Computed values

Compound	Symmetry	Theory	Remark	Result
LiSc2PaSe6	R3	r²SCAN+rVV10	-	cell volume V (hexagonal axes) 753.9 Å³; number of formula units Z 3
Mn3Pd	P-4m2	r2SCAN	-	unit cell volume 59.16 Å³; number of formula units Z 1
NbZn	P4/mmm	r2SCAN	-	cell volume (Z = 1) 31.75 Å³
Cs2GeICl3	Pnma	r2SCAN	-	unit cell volume 1094 Å³; number of formula units Z 4
NaMgZn3P3	R3m	PBEsol	-	unit cell volume (hexagonal axes, Z = 3) 452.9 Å³
Rh4Zn3Al	I4/mmm	optPBE-vdW	-	unit cell volume (Z = 2) 221.0 Å³
SnGeS3Se	Ima2	r2SCAN	-	unit cell volume 542.8 Å³; number of formula units Z 4
zirconium monohydride	R-3m	r2SCAN	-	volume of the conventional unit cell (hexagonal axes, 12 atoms) 159.8 Å³; volume per atom 13.32 Å³
Mg3Ca	P63/mmc	r2SCAN	-	volume of the conventional unit cell (Z = 2) 214.9 Å³; volume per atom 26.86 Å³
GaBr2I	P-1	BEEF-vdW	-	unit cell volume 336.7 Å³; number of formula units Z 2
ordered Ga0.75Al0.25P0.5As0.5	Fmm2	GFN1-xTB (tight binding)	-	conventional cell volume (32 atoms) 726.3 Å³
MnFe5PtPd	Amm2	GAM	doubtful: it relaxed to a cell whose proportions differ from the given one's by over 8%	unit cell volume 221.5 Å³; number of formula units Z 2